DFT results

Q: What does GGA-PBE give for CoPdAs [Pnma]?
A: The volume of the conventional unit cell (12 atoms) is 166.3 Å³ and the volume per atom is 13.86 Å³.

Task: estimate the r2SCAN+U result for LaFeIrO6 [P312].
Answer: volume of the conventional unit cell (Z = 1) 120.4 Å³

Task: estimate the MACE-MPA-0 (machine-learned potential) result for Ta2MoGe2Si4 [C2].
Answer: volume of the conventional unit cell 263.7 Å³ and number of atoms in the cell 18

Task: estimate the r²SCAN result for Nb3O7F [Cmmm].
Answer: volume of the conventional unit cell (22 atoms) 265.8 Å³ and volume per atom 12.08 Å³